| compound | symmetry | method | result |
|---|---|---|---|
| monoclinic AgBS2 | No. 15 | DFT-LDA | unit cell volume 285.5 Å³; number of formula units Z 4 |
| RbNaMg3Te4 | P2 | r2SCAN+rVV10 | unit cell volume (9 atoms) 315.3 Å³; volume per atom 35.03 Å³ |
| orthorhombic CuSiB6 | No. 64 | r²SCAN | unit cell volume 570.2 Å³; number of atoms in the cell 64; volume per atom 8.910 Å³ |
| triclinic SiAs2O4F2 | No. 2 | GGA-PBE | unit cell volume 331.6 Å³; number of atoms in the cell 18 |
| orthorhombic Cs2AsCl5 | No. 63 | r2SCAN+rVV10 | unit cell volume 1088 Å³; number of atoms in the cell 32 |
| trigonal SmPuSbI2 | No. 156 | r2SCAN+rVV10 | unit cell volume (Z = 1) 181.1 Å³ |
| B5N3Sb2 | Imm2 | r²SCAN | unit cell volume (Z = 2) 221.8 Å³; volume per atom 11.09 Å³ |
| cubic magnesia (MgO) | No. 225 | WC | unit cell volume (Z = 4) 76.19 Å³ |
| trigonal Ba2SF2 | No. 164 | vdW-DF-C09 | unit cell volume (Z = 1) 121.6 Å³ |
| Ge3Te4 | Fd-3m | r²SCAN | unit cell volume (Z = 8) 1721 Å³ |
| cubic Hf3TaCN3 | No. 221 | GGA-PBEsol | unit cell volume (8 atoms) 90.38 Å³ |
| trigonal HfSnMoTe6 | No. 143 | r2SCAN+rVV10 | unit cell volume 1107 Å³; number of atoms in the cell 36; volume per atom 30.76 Å³ |
| tetragonal PbRuO3 | No. 140 | SevenNet-l3i5 (machine-learned potential) | unit cell volume 255.8 Å³; number of atoms in the cell 20; volume per atom 12.79 Å³ |
| orthorhombic Ca3RhCu | No. 59 | r²SCAN | unit cell volume 253.7 Å³; number of formula units Z 2; volume per atom 25.37 Å³ |
| cubic double perovskite Ba2CaMoO6 | - | PBE+U | unit cell volume (Z = 4) 610.8 Å³ |
| trigonal BaMg2P2 | No. 164 | GGA-PBEsol | unit cell volume (Z = 1) 123.1 Å³; volume per atom 24.61 Å³ |
| rhombohedral selenium (Se) | No. 148 | rVV10 | unit cell volume (hexagonal axes, 18 atoms) 497.5 Å³; volume per atom 27.64 Å³ |
| cubic cesium silver bismuth iodide | - | r2SCAN+rVV10 | unit cell volume (40 atoms) 1734 Å³ |
| HfZrTi2As2 | I4mm | r²SCAN | unit cell volume 209.6 Å³; number of formula units Z 2 |
| orthorhombic Sr2Pr2NiCrO8 | No. 38 | r2SCAN+rVV10 | unit cell volume 360.4 Å³; number of atoms in the cell 28 |
| tetragonal TiV5Cr2 | No. 139 | HISS | unit cell volume (Z = 2) 204.3 Å³ |
| cubic LaAgZn2 | No. 216 | HISS | unit cell volume 345.2 Å³; number of atoms in the cell 16 |
| tetragonal Rb2AgBr7 | No. 139 | MS1 | unit cell volume 756.3 Å³; number of formula units Z 2 |
| cubic Ba2ZrPbO6 | No. 225 | GGA-PBE | unit cell volume 626.9 Å³; number of atoms in the cell 40 |
| trigonal Rb2PdC2 | No. 164 | GGA-PBE | unit cell volume (Z = 1) 136.2 Å³; volume per atom 27.25 Å³ |
| BaIn2 | P63/mmc | r²SCAN | unit cell volume 199.0 Å³; number of formula units Z 2 |
| orthorhombic Ni3Fe | No. 59 | EAM (force field) | unit cell volume 84.36 Å³; number of atoms in the cell 8; volume per atom 10.54 Å³ |
| trigonal ordered Sn0.5Si0.5C | No. 156 | MACE-MPA-0 (machine-learned potential) | unit cell volume (12 atoms) 170.2 Å³ |
| tetragonal ordered SrTe0.25Se0.75 | No. 123 | r²SCAN | unit cell volume 261.8 Å³; number of atoms in the cell 8; volume per atom 32.73 Å³ |
| A15 Nb3Sn | Pm-3n | PET-OMat-S (machine-learned potential) | unit cell volume 151.4 Å³; number of atoms in the cell 8; volume per atom 18.93 Å³ |
| monoclinic Ba6Se3S2 | No. 5 | PET-OMAD-S (machine-learned potential) | unit cell volume (Z = 2) 803.4 Å³ |
| triclinic Ca3SnGe2Te6 | No. 1 | PET-MAD-S 1.6 (machine-learned potential) | unit cell volume 377.8 Å³; number of formula units Z 1 |